First-principles data

| compound | symmetry | functional | result |
|---|---|---|---|
| Nb4AlC3 MAX phase | - | DFT-r2SCAN | rms displacement along one axis at 0 K (Nb) 0.031 Å; rms displacement along one axis at 0 K (Al) 0.055 Å; rms displacement along one axis at 0 K (C) 0.050 Å |
| CsBa2Br5 | P21/c | r2SCAN+rVV10 | rms displacement along one axis at 0 K (Cs) 0.051 Å; rms displacement along one axis at 0 K (Ba) 0.043 Å; rms displacement along one axis at 0 K (Br) 0.054 Å |
| C14 MoBe2 | P63/mmc | DFT-r2SCAN | rms displacement along one axis at 0 K (Mo) 0.030 Å; rms displacement along one axis at 0 K (Be) 0.062 Å |
| InSbTe3 | R3m | r2SCAN+rVV10 | rms displacement along one axis at 0 K (In) 0.047 Å; rms displacement along one axis at 0 K (Sb) 0.043 Å; rms displacement along one axis at 0 K (Te) 0.042 Å |
| NaBa4Sb3O12 | Im-3m | DFT-r2SCAN | rms displacement along one axis at 0 K (Na) 0.055 Å; rms displacement along one axis at 0 K (Ba) 0.036 Å; rms displacement along one axis at 0 K (Sb) 0.029 Å; rms displacement along one axis at 0 K (O) 0.061 Å |
| Rb2BiMoO4(PO4) | Ibca | DFT-r2SCAN | rms displacement along one axis at 0 K (Rb) 0.054 Å; rms displacement along one axis at 0 K (Bi) 0.033 Å; rms displacement along one axis at 0 K (Mo) 0.041 Å; rms displacement along one axis at 0 K (P) 0.043 Å; rms displacement along one axis at 0 K (O) 0.068 Å |
| LiScGeO4 | Pnma | DFT-r2SCAN | rms displacement along one axis at 0 K (Li) 0.103 Å; rms displacement along one axis at 0 K (Sc) 0.041 Å; rms displacement along one axis at 0 K (Ge) 0.036 Å; rms displacement along one axis at 0 K (O) 0.057 Å |
| BaAuAs | P63/mmc | r2SCAN+rVV10 | rms displacement along one axis at 0 K (Ba) 0.039 Å; rms displacement along one axis at 0 K (Au) 0.037 Å; rms displacement along one axis at 0 K (As) 0.044 Å |
| Na4ScSbO6 | C2 | DFT-r2SCAN | rms displacement along one axis at 0 K (Na) 0.062 Å; rms displacement along one axis at 0 K (Sc) 0.040 Å; rms displacement along one axis at 0 K (Sb) 0.029 Å; rms displacement along one axis at 0 K (O) 0.054 Å |
| CsCeCuS3 | Cmcm | r2SCAN+rVV10 | rms displacement along one axis at 0 K (Cs) 0.047 Å; rms displacement along one axis at 0 K (Ce) 0.035 Å; rms displacement along one axis at 0 K (Cu) 0.051 Å; rms displacement along one axis at 0 K (S) 0.052 Å |
| SrFe2(SO3)4 | P2/m | r2SCAN+U | rms displacement along one axis at 0 K (Sr) 0.044 Å; rms displacement along one axis at 0 K (Fe) 0.042 Å; rms displacement along one axis at 0 K (S) 0.045 Å; rms displacement along one axis at 0 K (O) 0.063 Å |
| TiSn2O6 | P42/mnm | DFT-r2SCAN | rms displacement along one axis at 0 K (Ti) 0.039 Å; rms displacement along one axis at 0 K (Sn) 0.030 Å; rms displacement along one axis at 0 K (O) 0.053 Å |
| CaZnO2 | Pnma | DFT-r2SCAN | rms displacement along one axis at 0 K (Ca) 0.046 Å; rms displacement along one axis at 0 K (Zn) 0.043 Å; rms displacement along one axis at 0 K (O) 0.057 Å |
| defect chalcopyrite ZnGa2S4 | I-4 | DFT-r2SCAN | rms displacement along one axis at 0 K (Zn) 0.048 Å; rms displacement along one axis at 0 K (Ga) 0.043 Å; rms displacement along one axis at 0 K (S) 0.051 Å |
| Ga2V4O9 | C2/c | r2SCAN+U | rms displacement along one axis at 0 K (Ga) 0.036 Å; rms displacement along one axis at 0 K (V) 0.037 Å; rms displacement along one axis at 0 K (O) 0.052 Å |
| CuCr4GeS8 | F-43m | DFT-r2SCAN | rms displacement along one axis at 0 K (Cu) 0.048 Å; rms displacement along one axis at 0 K (Cr) 0.041 Å; rms displacement along one axis at 0 K (Ge) 0.041 Å; rms displacement along one axis at 0 K (S) 0.048 Å |